Simulation summary

C20H24CuN18O8 [P-1] by r2SCAN+rVV10 -> calculated band-gap energy 1.6 eV
TmFe2Si2 [I4/mmm] by r²SCAN -> avg. spin mag. moment per Fe (own + induced) 2.48 μ_B